According to GGA-PBEsol, SrNiH6 (#166) (remark: without LO-TO splitting) has a highest optical phonon frequency at Γ of 1991 cm⁻¹.
At the r2SCANh level, delta-MoN (#186) shows an E_f of -0.5 eV/atom. In the lab, MoN (phase not stated) shows a formation enthalpy of -70 kJ/mol.